{"formula": "Ti5Rh3", "sg": "Im-3m", "xc": "r2SCAN", "cell volume (Z = 2) [Å³]": 239.0, "volume per atom [Å³]": 14.94}
{"formula": "Al1 Ga2 N3", "sg": "No. 9", "xc": "MACE-MPA-0 (machine-learned potential)", "unit cell volume [Å³]": 271.9, "number of atoms in the cell": 24, "volume per atom [Å³]": 11.33}